compound  symmetry  method  result
C16H12ClN3S  P-1  r2SCAN+rVV10  EFG V_zz (S) 13.9 ×10²¹ V/m²; EFG asymmetry (S) 0.66; S quadrupolar coupling magnitude 23.3 MHz; highest pure quadrupole resonance frequency of sulfur 12.4 MHz; EFG V_zz (Cl) 34.4 ×10²¹ V/m²; EFG asymmetry (Cl) 0.16
LiNbTe3O12  P2  DFT-r2SCAN  EFG V_zz (Li) -0.172 ×10²¹ V/m²; EFG asymmetry (Li) 0.49; Li quadrupolar coupling magnitude 0.167 MHz; highest pure quadrupole resonance frequency of lithium 0.087 MHz; EFG V_zz (Nb) -1.65 ×10²¹ V/m²; EFG asymmetry (Nb) 0.79
MoRh6In  P4/mmm  DFT-r2SCAN  EFG V_zz (Mo) 0.37 ×10²¹ V/m²; EFG asymmetry (Mo) 0.00; Mo quadrupolar coupling magnitude 0.199 MHz; highest pure quadrupole resonance frequency of molybdenum 0.060 MHz; EFG V_zz (In) 3.46 ×10²¹ V/m²; EFG asymmetry (In) 0.00
SrLaNi4  F-43m  DFT-r2SCAN  EFG V_zz (Sr) 0.00 ×10²¹ V/m²; EFG V_zz (La) 0.00 ×10²¹ V/m²; EFG V_zz (Ni) -2.85 ×10²¹ V/m²; EFG asymmetry (Ni) 0.00; Ni quadrupolar coupling magnitude 11.2 MHz; highest pure quadrupole resonance frequency of nickel 5.59 MHz